Simulation summary

| Formula | Symmetry | Theory | Remark | Result | lab value |
|---|---|---|---|---|---|
| Cu48 Os1 Sn15 | Fmm2 | DFT-r2SCAN | - | density 9.35 g cm⁻³; ΔE vs. competing phases 61 meV/atom; E_coh per atom 3.75 eV/atom; total density of states (TDOS) at EF 0.33 per eV per atom | - |
| LaCuSb2 | P4/nmm | r2SCAN+rVV10 | - | density 7.48 g cm⁻³; ΔE vs. competing phases -15 meV/atom; E_coh per atom 4.33 eV/atom; total density of states (TDOS) at EF 0.35 per eV per atom | - |
| Na4 P2 Sn1 | R-3m | DFT-r2SCAN | - | density 2.493 g cm⁻³; nearest-neighbor distance averaged over all atoms 2.755 Å; unit-cell edge length a 4.886 Å; length of lattice vector c 26.34 Å; average Sn-site bond length (2 nearest neighbors) 2.512 Å | - |
| amorphous 29In2O3·43.9SnO2·27.1SiO2 | - | r2SCAN+rVV10 | a learned potential made the glass | density 5.867 g cm⁻³; Young's modulus 109.445 GPa; average cation coordination 5.427; average bond length 2.044 Å; formation energy E_f -2.030 eV/atom | - |
| 2H-CuAlO2 | P63/mmc | DFT-r2SCAN | - | density 5.14 g cm⁻³; ΔE vs. competing phases -27 meV/atom; E_coh per atom 5.58 eV/atom | CuAlO2 (rhombohedral, R-3m): density = 5.104 g/cm³ (X-ray) |
| ordered Ba0.625Sr0.375 | Cmmm | DFT-r2SCAN | - | density 3.11 g cm⁻³ | - |
| Sc3Mg2Tc | Cmmm | DFT-r2SCAN | - | density 3.67 g cm⁻³; ΔE vs. competing phases -9 meV/atom; E_coh per atom 3.79 eV/atom; total density of states (TDOS) at EF 0.76 per eV per atom | - |
| Ba2Pd4GeSb3 | P-4m2 | DFT-r2SCAN | - | density 7.97 g cm⁻³ | - |
| BaS3 | P-421m | r2SCAN+rVV10 | - | density 3.95 g cm⁻³; ΔE vs. competing phases -53 meV/atom; E_coh per atom 4.19 eV/atom | density = 3.94 g/cm³ |
| ordered HgAs1.5P0.5 | C2 | DFT-r2SCAN | - | density 7.16 g cm⁻³; E_coh per atom 2.14 eV/atom | - |
| Co3 S8 Zn1 | P63/mmc | DFT-r2SCAN | - | density 4.24 g cm⁻³; ΔE vs. competing phases 159 meV/atom; E_coh per atom 3.62 eV/atom; total density of states (TDOS) at EF 0.27 per eV per atom | - |
| La2 Sc1 Y6 | P-6m2 | DFT-r2SCAN | - | density 4.67 g cm⁻³ | - |